Computed values

Within r2SCAN meta-GGA, tetragonal Ga4LaZn3 (P4/mmm, no. 123) is found to have a G of 45.9 GPa, a Young's modulus of 115 GPa, a Poisson's ratio σ of 0.25, a mass per unit volume of 6.80 g/cm^3, a K of 76.2 GPa and an A^U of 0.15.
Within r2SCAN meta-GGA, orthorhombic B3CoMo (Cmcm, no. 63) is found to have a mean interband ε″ (800–2500 nm) of 46.
Within r2SCAN+rVV10, monoclinic Au3BrCs6H2 (C2/m, no. 12) is found to have a calculated minimum direct band gap of 2.35 eV and a calculated electronic band gap E_g with SOC included of 2.29 eV.
Gd2SbI2 (P-3m1) was studied in r2SCAN+rVV10, where its magnitude of the Sb quadrupole coupling constant equals 13.9 MHz, its position of the highest-frequency peak in the antimony NQR spectrum equals 4.18 MHz, its principal EFG component V_zz at the I site equals -0.34 ×10²¹ V/m², its EFG asymmetry parameter η at the I site equals 0.00, its magnitude of the I quadrupole coupling constant equals 5.58 MHz and its position of the highest-frequency peak in the iodine NQR spectrum equals 1.67 MHz.
Within r2SCAN meta-GGA, tetragonal Mn3NbRh4 (P4/mmm, no. 123) is found to have an unscreened Drude ħω_p of 2.91 eV, a lowest principal unscreened plasma frequency of 2.19 eV, a lowest plasmon frequency of 9.54 eV, a total solar absorptance of an opaque surface of 41 %, a visible light transmittance of a 10 nm film of 17 % and a width of the photon-energy range with hyperbolic dispersion of 0.00 eV.
Interstitial Ti in TiO2(B) (C2/m) was studied in HSE06 hybrid DFT, where its transition level (4+/3+) above E_v equals 2.70 eV, its transition level (4+/3+) below E_c equals 1.68 eV, its triple donor level (3+/2+) above E_v equals 3.60 eV and its triple donor level (3+/2+) below E_c equals 0.77 eV.
Within r2SCAN+rVV10 shifted to the HSE06 gap, tetragonal ordered Mg0.25Hg0.5Cd0.25Se (I-42m, no. 121) is found to have a calculated offset of the absorption onset above the band gap of 0.04 eV, an optical absorption edge at 10 μm⁻¹ (direct transitions only) of 2.49 eV, an α_direct at λ = 589 nm of 7.6 per μm and a photovoltaic efficiency limit of a 0.5 μm film from direct optical transitions of 31.7 %.
Magnesium on the gallium site in orthorhombic F5GaMg (C222_1, no. 20) was studied in r2SCAN with HSE06 band edges (remark: further charges may be stable), where its 0–0 transition energy for electron capture starting from charge state 0 equals 4.94 eV, its E_rel (e⁻ capture at q = 0) equals 1.93 eV, its mean phonon energy ħω for electron capture at q = 0 equals 49 meV, its lower bound on the Huang–Rhys factor S for electron capture in charge state 0 equals 39.7, its classical ΔE_b for nonradiative electron capture at charge 0 equals 1.17 eV and its emission peak energy for radiative electron capture in charge state 0 equals 3.01 eV.
Within r2SCAN meta-GGA, monoclinic Mg3Mn4S8 (C2/m, no. 12) is found to have a stiffness matrix element C46 of 0.2 GPa.
A fluorine-for-oxygen substitution paired with a nitrogen-for-oxygen substitution in baddeleyite (zirconium oxide) was studied in r2SCAN meta-GGA (remark: F_O–N_O(+5) may not be converged), where its metastable transition level (5+/4+) above E_v equals 0.68 eV.
U(PO4)Cl (Cmcm) was studied in r2SCAN+U, where its rms displacement u_rms of U along [100] at T = 298 K equals 0.076 Å, its rms vibrational amplitude of U in the b direction at 298 K equals 0.072 Å, its U c-axis RMS displacement at 298 K equals 0.069 Å, its rms displacement u_rms of P along [100] at T = 298 K equals 0.081 Å, its rms vibrational amplitude of P in the b direction at 298 K equals 0.067 Å and its P c-axis RMS displacement at 298 K equals 0.076 Å.
SnGeS2 (P21/m) (wavelength: 670, thickness: 2500, diameter: 30, bias: 5, gap: HSE06, bands: semilocal) was studied in HSE06, with r2SCAN's spin-orbit correction, where its calculated photodiode E_g equals 1.13 eV.
monoclinic H2Hf2O5 (P2_1/c, no. 14) was studied in r2SCAN meta-GGA, where its volume equals 9.7 Å^3/atom.
tetragonal ordered ZrVGe0.5Si0.5 (P4mm, no. 99) was studied in r2SCAN meta-GGA, where its average Bader volume per Zr atom equals 15.5 Å³, its average Bader volume per V atom equals 12.4 Å³, its average Bader volume per Ge atom equals 22.2 Å³ and its average Bader volume per Si atom equals 21.7 Å³.
Within r2SCAN meta-GGA, tetragonal CaCoGa2Zn (P4/mmm, no. 123) is found to have an electron occupation of the 4p subshell per gallium atom of 2.6 and a gallium 4p band centre (filled states only, Fermi level at zero) of -2.89 eV.
rhombohedral O12PoTe3 (R-3, no. 148) (temperature: 300) was studied in HSE06 hybrid DFT, where its HSE06 lattice thermal conductivity κ_lat in the c direction at 300 K from the phonon Boltzmann equation equals 44.05 W/m·K.
Within PBE0, a carbon-for-silicon substitution paired with an oxygen interstitial in quartz (silicon dioxide) (P3_221, no. 154) (remark: C_Si–O_i(-2) is lower with its parts further apart) is found to have a binding energy of the complex (isolated defects minus complex) for (C_Si-O_i)′′ formed from C_Si× + O_i′′ of 0.24 eV.
Sr2InAl (P4/mmm) was studied in r2SCAN meta-GGA, where its strontium 4d density of states at the Fermi energy per eV per strontium atom equals 0.38, its indium 5s density of states at the Fermi energy per eV per indium atom equals 0.043, its indium 5p density of states at the Fermi energy per eV per indium atom equals 0.55 and its aluminum 3p density of states at the Fermi energy per eV per aluminum atom equals 0.59.
hexagonal Fe3SnTa2 (P6_3/mmc, no. 194) was studied in r2SCAN with spin–orbit coupling, where its m_orb(Fe) for M ∥ c equals 0.065 Bohr magnetons and its orbital contribution to the Fe magnetic moment with spins oriented along the a axis equals 0.082 Bohr magnetons.
Within r2SCAN meta-GGA, tetragonal CuPdPt6 (P4/mmm, no. 123) is found to have a calculated electronic band gap E_g with SOC included of 0.00 eV.
tetragonal Ga8La2Pt (P4/mmm, no. 123) was studied in r2SCAN meta-GGA, where its bulk elastic modulus equals 76 GPa.
Within r2SCAN meta-GGA, Ba2AsBr (R-3m) is found to have an arithmetic mean of the Voigt and Reuss shear moduli of 15.82 GPa, an E_Hill of 39.78 GPa, a c11 of 53.25 GPa, a c12 of 16.61 GPa and a c13 of 18.24 GPa.
Within HSE06 hybrid DFT, tetragonal ordered ZnSe0.5S0.5 (I-42d, no. 122) is found to have a calculated minimum direct band gap of 2.90 eV.
Within DFT-LDA, a silver-for-calcium substitution in orthorhombic calcium thiosilicate (Ca2SiS4) (Fddd, no. 70) (1 in every 8 substituted) is found to have a M_tot per cell of 1 Bohr magnetons and a largest atomic spin magnetic moment of 0.226 Bohr magnetons.